monoclinic Fe$_{3}$Ni$_{8}$ (C2/m, #12)
functional: SevenNet-0 (machine-learned potential)
volume of the conventional unit cell: 242.9 Å³
number of formula units Z: 2
volume per atom: 11.04 Å³